DFT results

salesite (CuHIO4) by r²SCAN+rVV10 -> largest spin moment within a sphere 0.67 μB, mean spin splitting in the top 1 eV of filled states 0.021 eV, mean spin splitting in the bottom 1 eV of empty states 0.012 eV, best other order less best altermagnet 0.6 meV per magnetic atom
GeRhTa (Pnma) by r²SCAN+SOC (remark: The undoped crystal's own electrons and holes change the coefficient by 10 μV/K or more up to 10²¹ per cm³ at 300 K, up to 10²¹ at 600 K and up to 10²¹ at 900 K, and the second set's often at heavier doping and lower temperature too. Those values hang on the overlap, and on giving electrons and holes the same relaxation time. HSE06 gives these bands no gap) -> undoped conductivity over relaxation time (a, 300 K) 39 ×10¹⁸ per Ω m s, undoped conductivity over relaxation time (a, 600 K) 42 ×10¹⁸ per Ω m s, undoped conductivity over relaxation time (a, 900 K) 44 ×10¹⁸ per Ω m s, undoped conductivity over relaxation time (b, 300 K) 50 ×10¹⁸ per Ω m s, undoped conductivity over relaxation time (b, 600 K) 59 ×10¹⁸ per Ω m s, undoped conductivity over relaxation time (b, 900 K) 67 ×10¹⁸ per Ω m s
O12V2Y5 (C2/m) by HSE06 -> computed least direct gap 1.91 eV
Ba2MgO3 (C2/c) by r²SCAN -> density 5.43 g/cm³, energy above competing phases 31 meV/atom, cohesive energy 5.18 eV/atom